Computed values

Formula  Space group  Case  Method  Remark  Result
RbMn(CO3)2  P-1  -  r2SCAN+U  -  m*_DOS (electrons) 14 m₀; effective density of states in the conduction band at 300 K 1.3e+21 per cm³; splitting between the lowest CB and the next like-spin CB 2.12 eV; hole effective mass mp* 13 m₀; hole DOS effective mass 13 m₀; effective density of states at the valence band edge at 300 K 1.1e+21 per cm³
SrIrIn6  Pmma  -  DFT (r2SCAN)  -  NN Ir–In separation 2.62 Å; minimum In–In interatomic distance 3.02 Å; NN Sr–In separation 3.27 Å
La2RhPt3Ga4  P-4m2  -  DFT (r2SCAN)  -  density of states at the Fermi energy 0.63 per eV per atom
TaV5Rh2  P-4m2  neutral Ta-on-Rh antisite, 32-atom cell, from the pure elements  r2SCAN+SOC  -  defect formation enthalpy ΔHf 1.74 eV
NiSi/Si(001), with segregated C  -  -  r2SCAN with HSE06 band edges  this method failed its lab check  n-type SBH 0.56 eV; p-type SBH 0.56 eV
EuAl2S4  Cccm  at a temperature of 600 K  DFT (r2SCAN)  -  phonon thermal conductivity in the a direction inside one 100 nm grain 3.4 W/mK; lattice thermal conductivity κL of an individual 100 nm crystallite along the b axis 0.86 W/mK; κL ∥ c (within one 100 nm grain) 0.83 W/mK
Li4Ca2MgSi2N6  C2/m  (11-1) surface, ending in Li over LiCaN  DFT (r2SCAN)  -  E − E_VBM of occupied surface states 0.21 eV; E_CBM − ESS (lowest unoccupied surface state) 1.11 eV; tensile surface stress τ averaged over in-plane directions 0.6 N/m
ordered BaMg1.5Zn0.5  R-3m  -  DFT (r2SCAN)  -  absolute value of eQV_zz/h at the magnesium nucleus 1.81 MHz; highest zero-field quadrupole resonance frequency of the Mg nuclei 0.526 MHz; principal EFG component Vzz at the Zn site 0.54 ×10²¹ V/m²; EFG asymmetry (Zn) 0.00; absolute value of eQV_zz/h at the zinc nucleus 1.58 MHz; highest zero-field quadrupole resonance frequency of the Zn nuclei 0.474 MHz
LiScAuAl  F-43m  -  PET-OMat-S (machine-learned potential)  -  lowest zone-centre optic mode frequency (negative when imaginary) 167.2 1/cm; κl,avg (300 K) 8.620 W/mK; direction-averaged lattice contribution to the thermal conductivity at 300 K with every element isotopically pure 8.699 W/mK
V5Ir  Cmmm  -  DFT (r2SCAN)  -  formation energy from the elements -0.40 eV atom⁻¹
ScPtCu2  P4/mmm  at 10 GPa  DFT (PBEsol)  -  lowest zone-centre optic mode frequency (negative when imaginary) 147.2 1/cm
MnTeS  P3m1  -  r2SCAN+rVV10  -  density of states at the Fermi energy 0.36 per eV per atom